When RbBeAmF6 in P21/m is calculated with r²SCAN, the magnitude of the Am spin magnetic moment with spin-orbit coupling is 5.29 Bohr magnetons.